DFT results

Q: What does derived from AMSET without the carriers' screening of phonons (r2SCAN's bands fitted to HSE06's, with spin-orbit coupling), and from the phonons' Boltzmann equation (r2SCAN+rVV10) give for In4SnTe7 (space group #31)?
A: The zT_max (n-type, 300 K, calculated κ_lat) is 0.179.

Q: What does r2SCAN+U give for Ca2BiCrO6 (space group #36)?
A: The average partial charge on calcium by Bader partitioning is 1.62 e, the average partial charge on bismuth by Bader partitioning is 1.91 e, the average partial charge on chromium by Bader partitioning is 2.06 e and the average partial charge on oxygen by Bader partitioning is -1.20 e.

Task: estimate the DFT (r2SCAN) result for Rh3In2Sn2 (space group #166) (remark: metallic, and in good metals electrons carry most of the heat).
Answer: B/G 2.62, longitudinal elastic wave velocity (v_l) 4.52 km/s, shear-wave speed c_s 2.27 km/s, mean acoustic wave velocity 2.55 km/s, Debye temperature 288 K and κ_ph,min 0.72 W/m·K

Q: What does DFT (r2SCAN) give for Sn5Ge10Si (space group #156)?
A: The ΔH_f is 0.1 eV per atom.

Q: What does r2SCAN shifted to the HSE06 gap give for CsCr3S5 (space group #12)?
A: The RI (long-wavelength limit) is 2.78, the high-frequency dielectric constant is 7.72, the real part of the complex refractive index at 589 nm is 3.29, the optical birefringence (λ → ∞) is 0.170, the refractive-index anisotropy at 589 nm is 0.307 and the direct optical absorption onset E_onset at 1 μm⁻¹ is 2.23 eV.

Task: estimate the PET-OMat-S (machine-learned potential) result for CaLa2Te3 (space group P-3m1) (+1.8% shear strain between [0001] and [1-100]).
Answer: lowest zone-center optical phonon frequency (negative if imaginary) 66.71 1/cm

Q: What does HSE12s give for Pt5NiAs (space group P4/mmm)?
A: The calculated E_gap is 0.0 eV.

Q: What does hybrid DFT (HSE06) give for F at the O position in strontium hydroxide (Sr(OH)2) (space group #62)?
A: The transition level ε(+1/-1) measured from the VBM is 4.21 eV and the transition level ε(+1/-1) measured down from the CBM is 1.71 eV.

Q: What does r2SCAN with spin–orbit coupling give for CsP4H7 (space group #1)?
A: The r2SCAN band gap with spin-orbit coupling is 2.25 eV.

Q: What does WC give for BaAl2TiO6 (space group #148) (remark: doubtful: it includes the strain energy of another functional's geometry)?
A: The ΔH_f is -3.1 eV per atom.

Q: What does DFT (r2SCAN) give for Li2MnZrSe4 (space group #10) (spins alternating (001) planes)?
A: The net magnetic moment μ is 0.0 μ_B/atom.

Q: What does r2SCAN with spin–orbit coupling give for LiBaTaS4 (space group #11)?
A: The valence-band spin splitting is 0.00 meV, the valence-band spin-splitting coefficient α is 0.00 eV Å, the spin-orbit-induced spin splitting in the conduction band is 0.00 meV and the conduction-band spin-splitting constant α is 0.00 eV Å.

Q: What does DFT (r2SCAN) give for Ag2Zn7 (space group #63)?
A: The G is 51 GPa and the Young's modulus of elasticity is 130 GPa.

Q: What does r2SCAN+rVV10 give for C6H5AsN2S2 (space group P-1)?
A: The splitting of the top two valence bands is 0.16 eV.

Q: What does DFT (r2SCAN) give for Cu2O2F (space group #139)?
A: The wavelength at the reflectance minimum is 400 nm and the reflectivity at the dip is 19 %.

Task: estimate the DFT (r2SCAN) result for Rh5ZnGa6 (space group Immm).
Answer: ΔH_f -0.6 eV per atom

Q: What does DFT (r2SCAN) give for PbHg4SeTe4 (space group #160) (remark: doubtful: the gap is so narrow that the bands may be crossed or inverted)?
A: The calculated E_g (direct) is 0.069 eV.

Task: estimate the DFT (r2SCAN) result for YNiSb (space group #216) (remark: signs depend on the cell's orientation).
Answer: purely electronic Pockels coefficient r41 2.84 pm/V

Task: estimate the r2SCAN+U result for Ca2V(PO4)(P2O7) (space group #14).
Answer: Curie temperature T_C 1.1 K, magnetic ordering temperature in the mean-field approximation 1.9 K, Weiss temperature θ_W 1.9 K, energy span of the magnon dispersion 0.97 meV, spin-wave exchange stiffness D 1.8 meV Å² and micromagnetic exchange constant 0.01 pJ/m

Task: estimate the HSE06+BSE result for Sc2MgGeO5 (space group #156).
Answer: E_b^exc of the direct-exciton ground state 0.622 eV, energy of the first bright exciton 2.870 eV, optical absorption threshold at 10 per micron 2.723 eV, optical reflectivity at a wavelength of 589 nm 17.50 % and real part of the complex refractive index at 589 nm 2.438

Task: estimate the DFT (PBEsol) result for Ag2GaBS4 (space group #82).
Answer: C13 73.06 GPa, C33 101.3 GPa, C44 21.76 GPa, Poisson's ratio (Hill) 0.376, polycrystalline longitudinal sound velocity 4.919 km/s and polycrystalline transverse sound velocity 2.193 km/s

Task: estimate the r2SCAN and HSE06 result for CuP2O6 (space group C2/c).
Answer: low-frequency dielectric constant 4

Task: estimate the r2SCAN+U result for Co3SnO8 (space group #186).
Answer: net magnetic moment μ 0.2 μ_B/atom

Q: What does DFT (r2SCAN) give for the (103) Sc5Co2Ir surface (space group #140)?
A: The workfunction is 3.4 eV.